Computed values

SnNbO4 (Cm) | r²SCAN (remark: without LO-TO splitting) | highest optical phonon frequency at Γ: 815 1/cm